Calculated properties

Calculations on Cu2CdSnTe3S [#8] with r²SCAN yield a unit cell volume of 443.7 Å³ and a number of atoms in the cell of 16. Calculations on LiFeF6 [#149] with HSE yield a unit cell volume (8 atoms) of 92.19 Å³. With r²SCAN, we obtain for BaCdTiSe4 [#11] a unit cell volume (14 atoms) of 411.1 Å³. With MACE-MPA-0+D3(BJ) (machine-learned potential), we obtain for YTlSe3 [#160] a unit cell volume (hexagonal axes, Z = 3) of 434.9 Å³. With r²SCAN, we obtain for NiPt2Bi3 [#194] a unit cell volume of 261.4 Å³ and a number of atoms in the cell of 12. With r²SCAN, we obtain for Na2SrSiS4 [#82] a unit cell volume (Z = 2) of 398.3 Å³ and a volume per atom of 24.89 Å³. Calculations on Sr2Ga2O5 [#61] with r²SCAN yield a unit cell volume of 1012 Å³ and a number of formula units Z of 8. Calculations on La3Pd2Ga [#63] with r²SCAN yield a unit cell volume (24 atoms) of 632.9 Å³. Calculations on HfMoS3Te [#156] with DFT-LDA yield a unit cell volume of 118.8 Å³ and a number of formula units Z of 1. With GGA-PBEsol, we obtain for BaSrPt2Ga2Sn4 [#38] a unit cell volume (20 atoms) of 482.7 Å³. With r²SCAN+rVV10, we obtain for CaSn2Te4 [R-3m] a unit cell volume (hexagonal axes) of 673.0 Å³, a number of formula units Z of 3 and a volume per atom of 32.05 Å³. Calculations on RbGaSbH [P3m1] with SevenNet-l3i5+D3(BJ) (machine-learned potential) yield a unit cell volume of 103.5 Å³ and a number of atoms in the cell of 4. With r²SCAN+D3(BJ), we obtain for Hg3GeS4 [P1] a unit cell volume (8 atoms) of 188.0 Å³. With GGA-PBEsol, we obtain for ordered HgSe0.4Te0.6 [#160] a unit cell volume (hexagonal axes, 30 atoms) of 965.6 Å³. With rev-vdW-DF2, we obtain for ordered WS1.5Te0.5 [#156] a unit cell volume of 117.6 Å³ and a number of atoms in the cell of 6. Calculations on LuScCu2O2S2 [P4mm] with HSE yield a unit cell volume (Z = 1) of 114.1 Å³.